SevenNet-l3i5+D3(BJ) (machine-learned potential) run on Al₅PAsSb₃ (No. 44) finished: conventional cell volume = 517.8 Å³, number of formula units Z = 2
GFN1-xTB (tight binding) run on Ge₃Si (No. 156) finished: conventional cell volume = 94.89 Å³, number of formula units Z = 1
r2SCAN run on NiRuP (No. 129) finished: conventional cell volume = 307.0 Å³, number of formula units Z = 8, volume per atom = 12.79 Å³
PET-OMat-S (machine-learned potential) run on Ti2AgAl3 (Cmmm) finished: conventional cell volume = 195.7 Å³, number of atoms in the cell = 12
PBEsol run on VTaS₄ (No. 65) finished: conventional cell volume (12 atoms) = 219.3 Å³
HSE06 run on chalcopyrite AgGaTe₂ finished: conventional cell volume = 493.6 Å³, number of atoms in the cell = 16
r2SCAN+rVV10 run on V₃InC₂ (No. 194) finished: conventional cell volume (Z = 2) = 140.0 Å³
PET-OMAD-S (machine-learned potential) run on cubic ZnSe finished: conventional cell volume = 179.0 Å³, number of formula units Z = 4, volume per atom = 22.37 Å³
PBEsol run on Sr₂ScVO₆ (No. 87) finished: conventional cell volume = 241.4 Å³, number of formula units Z = 2
r2SCAN+rVV10 run on La4O4Se2S (Amm2) finished: conventional cell volume = 449.7 Å³, number of formula units Z = 2, volume per atom = 20.44 Å³
r2SCAN run on HfZr₂O₆ (No. 14) finished: conventional cell volume (Z = 4) = 421.6 Å³
PET-MAD-S 1.6 (machine-learned potential) run on In₂GaAl₃N₆ (No. 8) finished: conventional cell volume (Z = 2) = 291.0 Å³
MACE-MPA-0 (machine-learned potential) run on Rb₂KAu₃Bi₂ (No. 166) finished: conventional cell volume (hexagonal axes, Z = 3) = 838.1 Å³
r2SCANh run on Li₁₅CuTa₁₆O₄₈ (No. 2) finished: conventional cell volume = 888.0 Å³, number of atoms in the cell = 80
optB86b-vdW run on ZrC (No. 194) finished: conventional cell volume (4 atoms) = 61.17 Å³
r2SCAN run on V₂Rh₃Pd₃ (No. 47) finished: conventional cell volume (8 atoms) = 111.9 Å³, volume per atom = 13.99 Å³
PBE run on HgLiTe (No. 62) finished: conventional cell volume = 290.6 Å³, number of atoms in the cell = 12, volume per atom = 24.22 Å³
r2SCAN run on V₂Ru₂Ga (No. 63) finished: conventional cell volume (20 atoms) = 267.6 Å³, volume per atom = 13.38 Å³
r2SCAN+D4 run on B2 GdRh finished: conventional cell volume (Z = 1) = 40.50 Å³
PBEsol run on Cd₂Zn₄S₅Te (No. 143) finished: conventional cell volume (Z = 1) = 266.2 Å³, volume per atom = 22.18 Å³
LDA run on NiZnS₄ (No. 14) finished: conventional cell volume = 182.1 Å³, number of atoms in the cell = 12
LDA run on SrGeN2 (I-42d) finished: conventional cell volume (16 atoms) = 219.7 Å³
PET-MAD-S 1.6 (machine-learned potential) run on RbK₂LaCl₆ (No. 146) finished: conventional cell volume (hexagonal axes, Z = 3) = 1082 Å³, volume per atom = 36.06 Å³
PET-OMat-S (machine-learned potential) run on CSi₃ (No. 160) finished: conventional cell volume (hexagonal axes) = 178.0 Å³, number of formula units Z = 3, volume per atom = 14.84 Å³
MACE-MPA-0 (machine-learned potential) run on BaSrIn (No. 216) finished: conventional cell volume = 570.4 Å³, number of formula units Z = 4
r2SCAN run on α-LiAlO2 (R-3m) finished: conventional cell volume (hexagonal axes) = 95.88 Å³, number of atoms in the cell = 12
r2SCAN run on RuZn2Si (P63/mmc) finished: conventional cell volume = 116.7 Å³, number of atoms in the cell = 8
HSE06+D3 run on Ne (No. 225) (remark: doubtful: two programs disagree under rVV10) finished: conventional cell volume = 72.15 Å³, number of atoms in the cell = 4, volume per atom = 18.04 Å³
SevenNet-l3i5 (machine-learned potential) run on InAlO₃ (No. 146) finished: conventional cell volume (hexagonal axes) = 347.7 Å³, number of formula units Z = 6
PBEsol+D3(BJ) run on CsTlSnF6 (P312) (remark: doubtful: it relaxed to a cell whose proportions differ from the given one's by over 8%) finished: conventional cell volume = 182.9 Å³, number of formula units Z = 1, volume per atom = 20.32 Å³
r2SCAN+U run on KPdCrF₆ (No. 9) finished: conventional cell volume = 506.2 Å³, number of formula units Z = 4, volume per atom = 14.06 Å³
MACE-MPA-0 (machine-learned potential) run on TaWN₂ (No. 44) finished: conventional cell volume = 83.17 Å³, number of formula units Z = 2